Calculations on cubic V₆CoIr in No. 200 with r²SCAN yield a total spin moment of 0.00 μB/formula unit. Calculations on BiSbO4 in P-1 with r²SCAN yield a total spin moment of 0.00 μB/formula unit. With r2SCAN+rVV10, we obtain for P2O5 in Fdd2 a total spin moment of 0.00 μB/formula unit. With HSE06, we obtain for Ir2CrGaO8 in Immm (remark: doubtful; another spin order may be lower) a total spin moment of 1.00 μB/formula unit. Calculations on tetragonal Th₂Cu in No. 140 with GGA-PBEsol yield a total spin moment of 0.00 μB/formula unit. Calculations on tetragonal Cs₂AgHgF₆ in No. 139 with r²SCAN yield a total spin moment of 0.00 μB/formula unit. Calculations on orthorhombic NiSi₂P₃ in No. 44 with GGA-PBE yield a total spin moment of 0.00 μB/formula unit. With HLE17, we obtain for orthorhombic MnCo₄Al₂In in No. 47 (remark: another spin order may be lower) a total spin moment of 6.01 μB/formula unit. Calculations on monoclinic BaSi₆ in No. 12 with r2SCAN+rVV10 yield a total spin moment of 0.00 μB/formula unit. With r²SCAN, we obtain for rock-salt yttrium monoxide a total spin moment of 0.00 μB/formula unit. With r2SCAN+rVV10, we obtain for Sr3SnH2 in Cmcm a total spin moment of 0.00 μB/formula unit. Calculations on orthorhombic VFeRhPt in No. 47 with r2SCAN+rVV10 (remark: doubtful) yield a total spin moment of 1.68 μB/formula unit. With rev-vdW-DF2, we obtain for Ta2MoS6 in P3m1 a total spin moment of 0.00 μB/formula unit. With GGA-PBE, we obtain for Fe2NiGaN in P4/mmm (remark: other calculations of this phase find no net moment) a total spin moment of 3.99 μB/formula unit. With r2SCAN+rVV10, we obtain for orthorhombic Y₃CBi in No. 65 a total spin moment of 0.00 μB/formula unit. With HSE06, we obtain for triclinic Ca₆La₆AuGa₁₇O₆S₃₆ in No. 1 a total spin moment of 0.00 μB/formula unit. Calculations on hexagonal InHf₃N₂ in No. 194 with r²SCAN yield a total spin moment of 0.00 μB/formula unit. Calculations on MgHf3N4 in Pm-3m with r²SCAN yield a total spin moment of 0.00 μB/formula unit. Calculations on monoclinic GeNb₉O₉Cl₂₀F in No. 8 with r²SCAN yield a total spin moment of 0.00 μB/formula unit. With r²SCAN, we obtain for NiGe in P4/nmm a total spin moment of 0.00 μB/formula unit. Calculations on CrCo2CuN in P4/mmm with GGA-PBEsol (remark: another spin order may be lower) yield a total spin moment of 3.77 μB/formula unit. With r2SCAN+rVV10, we obtain for rhombohedral K₃PbPu₃S₈ in No. 166 a total spin moment of 4.55 μB/formula unit. With r2SCAN+rVV10, we obtain for tetragonal NdTeSe in No. 129 (remark: 4f moments left out) a total spin moment of 0.00 μB/formula unit. Calculations on wolframite-type InVO4 in P2/c with r²SCAN yield a total spin moment of 0.00 μB/formula unit.